compound	symmetry	method	result
Ca7SnGe2N2	Cmmm	r2SCAN meta-GGA	reflectivity at 450 nm 38 %; reflectivity at 550 nm 36 %; reflectivity at 633 nm 40 %; reflectivity at 650 nm 40 %
In$_4$Zn$_3$	P6/mmm	r2SCAN meta-GGA	N(E$_F$) 0.34 per eV per atom